Computed values

Te-I was studied in DFT (r2SCAN), where its volume of the unit cell equals 108.3 Å³ and its number of atoms in the cell equals 3.

monoclinic Rh3PtCu4 [#10] was studied in DFT (r2SCAN), where its volume of the unit cell (8 atoms) equals 103.9 Å³ and its volume per atom equals 12.99 Å³.